With r2SCAN+rVV10, we obtain for NbPdSe₅ (Cmcm, orthorhombic) a unscreened plasma energy of free electrons of 3.30 eV, a least unscreened plasma energy over polarisations of 0.56 eV, a lowest plasmon of 20.30 eV, a sunlight absorbed by an opaque piece of 51 %, a daylight through a 10 nm film of 36 % and a width of hyperbolic range of 0.41 eV.
With r²SCAN, we obtain for YRhIrIn (F-43m, cubic) a unscreened plasma energy of free electrons of 3.07 eV, a lowest plasmon of 13.01 eV, a plasmonic quality −ε1/ε2 at 633 nm of 0.21, a sunlight absorbed by an opaque piece of 41 %, a daylight through a 10 nm film of 33 % and a mean interband ε2 from 800 to 2500 nm of 50.
With r²SCAN, we obtain for Pd₆B (C2/c, monoclinic) a unscreened plasma energy of free electrons of 5.28 eV, a least unscreened plasma energy over polarisations of 5.08 eV, a lowest plasmon of 23.65 eV, a plasmonic quality −ε1/ε2 at 633 nm of 0.44, a sunlight absorbed by an opaque piece of 34 % and a daylight through a 10 nm film of 26 %.
Calculations on Ca₂Ir₃PtGa₄ (P-4m2, tetragonal) with r²SCAN yield a unscreened plasma energy of free electrons of 4.18 eV, a least unscreened plasma energy over polarisations of 3.27 eV, a lowest plasmon of 14.04 eV, a plasmonic quality −ε1/ε2 at 633 nm of 0.21, a sunlight absorbed by an opaque piece of 38 % and a daylight through a 10 nm film of 22 %.
Calculations on CaAs (P6₃/mmc, hexagonal) with r2SCAN+rVV10 yield a unscreened plasma energy of free electrons of 4.94 eV, a least unscreened plasma energy over polarisations of 1.10 eV, a lowest plasmon of 6.62 eV, an interband onset of 2.05 eV and a sunlight absorbed by an opaque piece of 57 %.
With r²SCAN, we obtain for LiMg2Ag (Fm-3m) a unscreened plasma energy of free electrons of 7.68 eV, a lowest plasmon of 2.21 eV, a width of clear window above plasmon of 0.00 eV, a plasmonic quality −ε1/ε2 at 633 nm of 4.1, a sunlight absorbed by an opaque piece of 21 % and a daylight through a 10 nm film of 63 %.
Calculations on Sc₄AuSiC₂ (P-6m2, hexagonal) with r²SCAN yield a unscreened plasma energy of free electrons of 3.35 eV, a least unscreened plasma energy over polarisations of 1.13 eV, a lowest plasmon of 12.61 eV, a sunlight absorbed by an opaque piece of 48 %, a daylight through a 10 nm film of 22 % and a width of hyperbolic range of 0.28 eV.
Calculations on La₂Ir₅Cu₅ (Pmmm, orthorhombic) with r²SCAN yield a unscreened plasma energy of free electrons of 3.56 eV, a least unscreened plasma energy over polarisations of 2.46 eV, a lowest plasmon of 13.58 eV, a plasmonic quality −ε1/ε2 at 633 nm of 0.30, a sunlight absorbed by an opaque piece of 36 % and a daylight through a 10 nm film of 21 %.
With r2SCAN+rVV10, we obtain for La₃ZnO (Cmcm, orthorhombic) a unscreened plasma energy of free electrons of 2.93 eV, a least unscreened plasma energy over polarisations of 2.62 eV, a lowest plasmon of 11.95 eV, a plasmonic quality −ε1/ε2 at 633 nm of 0.68, a sunlight absorbed by an opaque piece of 35 % and a daylight through a 10 nm film of 30 %.
With r²SCAN, we obtain for Sr₂CuAu₂ (C2/m, monoclinic) a unscreened plasma energy of free electrons of 3.45 eV, a least unscreened plasma energy over polarisations of 2.96 eV, a lowest plasmon of 8.04 eV, a plasmonic quality −ε1/ε2 at 633 nm of 0.57, a sunlight absorbed by an opaque piece of 42 % and a daylight through a 10 nm film of 43 %.
With r²SCAN, we obtain for La₃Y₂Mg (P4/mmm, tetragonal) a unscreened plasma energy of free electrons of 2.71 eV, a least unscreened plasma energy over polarisations of 1.45 eV, a lowest plasmon of 10.45 eV, a plasmonic quality −ε1/ε2 at 633 nm of 0.31, a sunlight absorbed by an opaque piece of 38 % and a daylight through a 10 nm film of 25 %.
Calculations on Sc₄PdAl₃ (P4/mmm, tetragonal) with r²SCAN yield a unscreened plasma energy of free electrons of 3.32 eV, a least unscreened plasma energy over polarisations of 2.44 eV, a lowest plasmon of 13.88 eV, a plasmonic quality −ε1/ε2 at 633 nm of 0.15, a sunlight absorbed by an opaque piece of 43 % and a daylight through a 10 nm film of 22 %.
With r²SCAN, we obtain for Pd₁₂In₃Ge (P4/mmm, tetragonal) a unscreened plasma energy of free electrons of 4.00 eV, a least unscreened plasma energy over polarisations of 3.54 eV, a plasmonic quality −ε1/ε2 at 633 nm of 0.36, a sunlight absorbed by an opaque piece of 37 %, a daylight through a 10 nm film of 18 % and a width of hyperbolic range of 0.00 eV.
Calculations on Ir₄PtAl₅ (P4/mmm, tetragonal) with r²SCAN yield a unscreened plasma energy of free electrons of 4.82 eV, a least unscreened plasma energy over polarisations of 4.33 eV, a lowest plasmon of 3.06 eV, a width of clear window above plasmon of 0.00 eV, a plasmonic quality −ε1/ε2 at 633 nm of 0.30 and a sunlight absorbed by an opaque piece of 43 %.
With r²SCAN, we obtain for Nb₆Mo₅Zn (Immm, orthorhombic) a unscreened plasma energy of free electrons of 4.71 eV, a least unscreened plasma energy over polarisations of 4.36 eV, a lowest plasmon of 11.78 eV, a plasmonic quality −ε1/ε2 at 633 nm of 0.16, a sunlight absorbed by an opaque piece of 34 % and a daylight through a 10 nm film of 15 %.
Calculations on BaNb₃S₆ (P6₃/mcm, hexagonal) with r²SCAN yield a unscreened plasma energy of free electrons of 1.93 eV, a least unscreened plasma energy over polarisations of 0.32 eV, a lowest plasmon of 0.75 eV, a width of clear window above plasmon of 1.10 eV, a sunlight absorbed by an opaque piece of 71 % and a daylight through a 10 nm film of 46 %.